Simulation summary

According to r2SCANh, Hg2Mg2Se3Te in No. 115 (-0.8% biaxial strain in the (100) plane) has a theoretical lowest direct band-gap energy E_dir of 1.066 eV.
According to DFT (r2SCAN), Rb2Ir3O8 in No. 166 has a theoretical density of 6.92 g cm⁻³, a ΔE vs. competing phases of 69 meV per atom, a cohesive energy per atom of 4.56 eV atom⁻¹ and a density of states at the Fermi level of 0.29 per eV per atom.
According to r2SCAN+rVV10 with HSE06 band edges, S_Se in GeAsSe in No. 12 (in the growth that favours it most) has a defect formation energy ΔHD,q (q = 0, EF = EV) of 0.10 eV.
According to DFT (r2SCAN), Rh3PdGe2 in Pmc21 has a worst-axis ρ0λ of 25.2 ×10⁻¹⁶ Ω m².
At the r2SCAN+U level, Mo2O2(PO4)(P2O7) in No. 15 shows an effective mass of conduction electrons along a direction inclined 11° to the reciprocal lattice vector a* of 1.4 m_0.
According to r2SCAN+rVV10, a film of NbC(100) on AlGaAs2(112) [zincblende (110)] (remark: this method failed a lab check: work of separation) has a work of interfacial separation of 0.794 J/m^2.
According to DFT (r2SCAN), LaPdHg in No. 189 has a bulk modulus B0 of 82 GPa.
According to r2SCAN+U, NdCrTeO6 in No. 163 (remark: 4f levels left out) has a theoretical band gap of 3.18 eV.